Simulation summary

formula; symmetry; functional; unit cell volume (Z = 1) [Å³]
La₃O₂S; P-3m1, No. 164; hybrid DFT (HSE06); 116.2